Task: estimate the r2SCAN result for GaRh2Ce2 in C2/c.
Answer: V_zz(Rh) 19.0 ×10²¹ V/m², electric field gradient asymmetry η at the rhodium nucleus 0.35, V_zz(Ga) -4.84 ×10²¹ V/m², electric field gradient asymmetry η at the gallium nucleus 0.01, Ga NQCC (absolute value) 20.0 MHz and maximum gallium nuclear quadrupole resonance (NQR) frequency 10.0 MHz